Computed values

Formula	Symmetry	Case	Theory	Remark	Result
Ni2Pt	P-1	-	r²SCAN	-	cell volume per atom 12.3 Å3/atom
Sr2Ag6ZnGa	C2/m	-	r²SCAN	-	real part of the dielectric function at 633 nm -11; ε_2 at 633 nm 12
Mg5CoO6	C2/m	-	HSE	-	largest unsigned sphere-projected magnetic moment among cobalt sites 2.63 Bohr magnetons
Pm-3m CsPbBr3(100) on Fd-3m Si(100), fit 2	-	-	r2SCAN+rVV10 with HSE06 band edges	-	barrier height for holes going from CsPbBr3 to Si 0.256 eV; barrier height for electrons going from Si to CsPbBr3 0.162 eV
Hg2Ta3Se6	Pc	-	r2SCAN+rVV10	-	cell volume per atom 23.6 Å3/atom
L12 MnPd3	Pm-3m	-	r²SCAN	-	reflectance dip wavelength 620 nm; reflectivity at the dip 56 %
CuNiZn2	P4/mmm, #123	-	r2SCAN+rVV10	-	cell volume per atom 11.9 Å3/atom
Mg2AgIn	P4/mmm, #123	-	r²SCAN	-	bulk resistivity times mean free path along the axis where the product is largest 10.7 ×10⁻¹⁶ Ω m²
M-type LuTaO4	C2/c	-1.6% biaxial strain in the (001) plane	r2SCAN50+SOC	-	computed energy band gap 9.05 eV
Y2CoCu	P21/m	-	r²SCAN	-	second-order elastic constant C44 28.3 GPa; second-order elastic constant C55 18.7 GPa; second-order elastic constant C66 25.6 GPa; second-order elastic constant C15 -8.2 GPa; second-order elastic constant C25 -1.1 GPa; second-order elastic constant C35 -0.2 GPa
SnCGeSi5	Pmm2, #25	-	PET-MAD-S 1.6 (machine-learned potential)	-	softest optical mode frequency at q = 0 (negative if unstable) 81.81 cm^-1
FeCo4	I4/m	-	SevenNet-0 (machine-learned potential)	-	softest optical mode frequency at q = 0 (negative if unstable) 135.7 cm^-1
Ho2CoIn8	P4/mmm, #123	-	r²SCAN	-	phonon free energy F_ph(50 K) 19 meV per atom; phonon free energy F_ph(100 K) 13 meV per atom; phonon free energy F_ph(200 K) -15 meV per atom; phonon free energy F_ph(298 K) -54 meV per atom; phonon free energy F_ph(600 K) -219 meV per atom; phonon free energy F_ph(1000 K) -497 meV per atom
SrSnTeO6	P312, #149	-	rev-vdW-DF2	-	effective mass of electrons 0.42 m₀
SiO2 (001) [I-42d]/InSe (0001) [P-6m2] interface	-	-	r2SCAN+rVV10	-	minimum distance across the interface d_min 2.10 Å
AgTi2Te4	P-1, #2	-	r2SCAN+rVV10	-	second-order elastic constant C45 -1.8 GPa; second-order elastic constant C46 0.2 GPa; second-order elastic constant C56 4.1 GPa
Mg3CuGa3	C2/m, #12	-	r²SCAN	-	second-order elastic constant C11 120 GPa; second-order elastic constant C12 38.0 GPa; second-order elastic constant C13 47.5 GPa; second-order elastic constant C22 103 GPa; second-order elastic constant C23 42.1 GPa; second-order elastic constant C33 99.0 GPa
In2Ir2O7	Fd-3m, #227	-	r²SCAN	-	DOS near E_F (about ±0.4 eV) 0.607 states/eV per atom; Hill shear modulus 93.96 GPa; Young's modulus (Voigt–Reuss–Hill average) 246.1 GPa; single-crystal elastic constant C11 356.0 GPa; single-crystal elastic constant C12 145.1 GPa; single-crystal elastic constant C44 86.99 GPa
PtBi2Te	Pnma, #62	-	r2SCAN+rVV10	-	reflectance at 450 nm 59 %; reflectance at 550 nm 63 %; reflectance at 633 nm 64 %; reflectance at 650 nm 64 %
EuP2O4I	P4/mmm, #123	-	r²SCAN	without LO-TO splitting	highest-frequency Γ mode without LO–TO splitting 507 cm^-1
TaB2/GaSb (110) contact	-	-	r²SCAN	-	interfacial energy 1.13 J/m^2
La6BiAs5	C2/m	-	r2SCAN+rVV10	-	incompressibility 68 GPa
HHgCl3	P-1, #2	-	LDA	-	cell volume per atom 22.0 Å3/atom
Bi2Se2S	R-3m	holes	r2SCAN with spin–orbit coupling	The undoped crystal's own electrons and holes change the coefficient by 10 μV/K or more up to 10¹⁸ per cm³ at 300 K, up to 10¹⁹ at 600 K and up to 10²⁰ at 900 K, and the second set's often at heavier doping and lower temperature too. Those values, of which some even have their sign reversed, hang on the gap, and on giving electrons and holes the same relaxation time. r2SCAN usually makes a gap too narrow. HSE06 gives these bands a gap of 0.13 eV	thermoelectric power at 300 K and a carrier density of 1e+18 cm⁻³ 121 μV K⁻¹; thermoelectric power at 300 K and a carrier density of 1e+19 cm⁻³ 148 μV K⁻¹; thermoelectric power at 300 K and a carrier density of 1e+20 cm⁻³ 114 μV K⁻¹; thermoelectric power at 300 K and a carrier density of 1e+21 cm⁻³ 47 μV K⁻¹